{"formula": "Zr₄BN₃", "sg": "Pm3̄m", "case": "external pressure of 6 GPa", "xc": "r2SCAN+SOC", "volume [Å³/atom]": 12.3}
{"formula": "In3GaAl2Sb6", "sg": "P3m1", "xc": "PET-MAD-S 1.6+D3(BJ) (machine-learned potential)", "volume [Å³/atom]": 31.6}
{"formula": "Mg₄LaAl₃", "sg": "P4/mmm", "case": "-1% biaxial strain parallel to (100)", "xc": "TM", "volume [Å³/atom]": 23.1}
{"formula": "Na5HCl4", "sg": "I4/mmm", "xc": "DFT (r2SCAN)", "volume [Å³/atom]": 20.8}